rev-vdW-DF2 gives ZrSnSe2Te2 (P-3m1, no. 164) a density of states within about 0.2 eV of the Fermi energy of 0.379 states/eV per atom.